Compound; Space group; Method; Remark; Result
Ag₈PbMg₁₆CdGa₆S₃₂; P4̄2m; HSE; -; "conventional cell volume 1453 Å³; number of formula units Z 1"
AgCu₂AsSe₄; I4̄2m; r2SCAN+D4; -; "conventional cell volume 359.0 Å³; number of formula units Z 2"
LaMg; Cmcm; HSE; doubtful: it relaxed to a cell whose proportions differ from the given one's by over 8%; "conventional cell volume 263.8 Å³; number of atoms in the cell 8"
phosphorus oxynitride (PON); P2₁2₁2₁; r²SCAN; -; "conventional cell volume 146.3 Å³; number of formula units Z 4"
CuAlS2; R-3m; MACE-MPA-0 (machine-learned potential); -; conventional cell volume (hexagonal axes, 12 atoms) 224.8 Å³
Cu₃In; I4/mmm; GGA-PBEsol; -; "conventional cell volume 108.8 Å³; number of atoms in the cell 8"
Ba(BrO₃)Br; R3m; r²SCAN; -; conventional cell volume (hexagonal axes, Z = 3) 410.0 Å³
CuTaWO₇; P2₁; r2SCAN+rVV10; -; "conventional cell volume (Z = 8) 940.8 Å³; volume per atom 11.76 Å³"
zirconium diselenide (ZrSe₂); P4₂/nmc; GGA-PBE; -; "conventional cell volume 145.6 Å³; number of formula units Z 2"
Sn₃Pb₃STe₅; Cm; r²SCAN; -; "conventional cell volume 791.6 Å³; number of atoms in the cell 24"
AuVSe₃; Cmcm; r2SCAN+rVV10; -; conventional cell volume (Z = 4) 390.8 Å³
silver bismuthate (AgBiO₃); R3̄; r2SCAN+rVV10; -; "conventional cell volume (hexagonal axes, 30 atoms) 432.3 Å³; volume per atom 14.41 Å³"
A15 Ti₃Ir; Pm3̄n; DFT-LDA; -; conventional cell volume (8 atoms) 118.2 Å³
TiGa₃N₄; Pm3̄m; GFN1-xTB (tight binding); -; conventional cell volume (Z = 1) 79.67 Å³
Mg₂Zn₃STe₄; R3m; HSE; -; "conventional cell volume (hexagonal axes) 867.1 Å³; number of atoms in the cell 30; volume per atom 28.90 Å³"
niobium metal (Nb); Im3̄m; PET-OMAD-S (machine-learned potential); -; "conventional cell volume 35.08 Å³; number of atoms in the cell 2"